Simulation summary

crystal & symmetry & method & result \\
\hline
Li2ZnSnS4 & Pmn2_1 & r²SCAN+rVV10 & volume of the conventional unit cell (Z = 2) 335.8 Å³ \\
Ir2Zn2B & P4/mbm & DFT (r2SCAN) & volume of the unit cell 133.0 Å³; number of atoms in the cell 10 \\
In2Al2SiO8 & C2/m & PBE+D3 & cell volume V (Z = 2) 290.2 Å³; volume per atom 11.16 Å³ \\
beta-hafnium & - & PET-MAD-S 1.6 (machine-learned potential) & volume of the unit cell (2 atoms) 44.13 Å³; volume per atom 22.06 Å³ \\
Zr2Ti2CoIrSi4 & C222 & DFT (PBEsol) & cell volume V (Z = 2) 306.7 Å³; volume per atom 15.34 Å³ \\
AgGa3SbAsS2 & Pmc2_1 & hybrid DFT (HSE06) & cell volume 382.2 Å³; number of formula units Z 2; volume per atom 23.89 Å³ \\
Sr2Au2BiSb & P-4m2 & DFT (r2SCAN) & unit cell volume (Z = 1) 177.0 Å³ \\
FeRhSi & P-3m1 & r²SCAN+rVV10 & cell volume V 73.44 Å³; number of formula units Z 2; volume per atom 12.24 Å³ \\
L12 YbIn3 & - & r²SCAN+SOC & unit-cell volume 97.05 Å³; number of atoms in the cell 4 \\
Cs2MnCl4F2 & I4/mmm & r²SCAN+U+rVV10 & cell volume 473.6 Å³; number of formula units Z 2 \\
PtPdNi2Ge4 & Pm & DFT (PBE) & volume of the unit cell (Z = 1) 123.9 Å³ \\
rock-salt lithium chloride & - & PBE+D3 & cell volume V (8 atoms) 132.2 Å³ \\
MgZnPbSnS4 & P2/m & r²SCAN+rVV10 & conventional cell volume 167.3 Å³; number of formula units Z 1; volume per atom 20.91 Å³ \\
RuIr2ZnGa2Ge2 & Pnn2 & DFT (r2SCAN) & volume of the conventional unit cell (Z = 4) 479.7 Å³ \\
perfluoronaphthalene (C10F8) & - & PBEsol+D3(BJ) & unit cell volume (Z = 2) 402.1 Å³ \\
zinc germanate & R-3 & rigid-ion Morse (force field) & volume of the conventional unit cell (hexagonal axes) 1666 Å³; number of atoms in the cell 126 \\
KCeCo2O6 & P4/mmm & DFT (PBEsol) & cell volume (Z = 1) 105.3 Å³; volume per atom 10.53 Å³ \\
NaNdTi2O6 & Pmc21 & DFT (r2SCAN) & unit cell volume (Z = 2) 228.6 Å³ \\
Y2RuZnC & P4/mmm & optPBE-vdW & volume of the conventional unit cell 96.14 Å³; number of atoms in the cell 5; volume per atom 19.23 Å³ \\
Al2PAs & Pmc2_1 & GFN1-xTB (tight binding) & unit cell volume 171.5 Å³; number of atoms in the cell 8; volume per atom 21.44 Å³ \\
TiSiO4 & P2 & SevenNet-l3i5 (machine-learned potential) & cell volume (Z = 3) 305.1 Å³; volume per atom 16.95 Å³ \\
FeRhGe & P-62m & DFT (r2SCAN) & unit-cell volume 127.2 Å³; number of atoms in the cell 9 \\
Cu4InGa3O8 & P-3m1 & CHGNet 0.3.0 (machine-learned potential) & volume of the conventional unit cell 193.3 Å³; number of atoms in the cell 16; volume per atom 12.08 Å³ \\
TaWS2Se2 & P3m1 & PBE+D3(BJ) & volume of the conventional unit cell 115.8 Å³; number of atoms in the cell 6 \\